When PbSiO4 (space group Cmcm) is calculated with r2SCAN+rVV10, the ΔEf is -1.94 eV atom⁻¹.

We ran r2SCAN meta-GGA on ZnAl3 (space group Pm-3m) and found that its ΔEf is 0.04 eV atom⁻¹.

When Mg(OH)2·H2O (space group Cc) is calculated with r2SCAN+D3, the ΔEf is -1.54 eV atom⁻¹.

When Pd2Au (space group Pnma) is calculated with r2SCAN meta-GGA, the ΔEf is -0.07 eV atom⁻¹.

When HfNb4SnC4 (space group R3m) is calculated with GGA-PBEsol, the ΔEf is -0.69 eV atom⁻¹.

When BaHgO2 (space group R-3m) is calculated with HSEsol, the ΔEf is -1.69 eV atom⁻¹.

When Ni2BeZn2 (space group I4/mmm) is calculated with r2SCAN meta-GGA, the ΔEf is -0.28 eV atom⁻¹.

When Tb2FeSi2 (space group C2/m) is calculated with r2SCAN meta-GGA, the ΔEf is -0.70 eV atom⁻¹.

When Nd3Dy(BO3)4 (space group Pm) is calculated with r2SCAN meta-GGA, the ΔEf is -3.30 eV atom⁻¹.

We ran GGA-PBEsol on WMoO6 (space group Pm) (remark: doubtful: it includes the strain energy of another functional's geometry) and found that its ΔEf is -2.06 eV atom⁻¹.

We ran r2SCAN meta-GGA on Ta2V2GaAl (space group Cmcm) and found that its ΔEf is -0.28 eV atom⁻¹.

When Pr4Sc3Rh5O18 (space group P21) (no spin) is calculated with r2SCAN meta-GGA, the ΔEf is -2.54 eV atom⁻¹.

When ZrVN (space group P4/nmm) is calculated with PET-OMAD-S (machine-learned potential), the ΔEf is -1.32 eV atom⁻¹.

When Si(NH3)H2I2 (space group Pmn2_1) is calculated with r2SCAN+D4, the ΔEf is -0.33 eV atom⁻¹.

When RbAgBr3Cl (space group C2) is calculated with r2SCAN+rVV10, the ΔEf is -0.90 eV atom⁻¹.

When AuGeAs (space group P2_13) is calculated with GGA-PBE, the ΔEf is -0.03 eV atom⁻¹.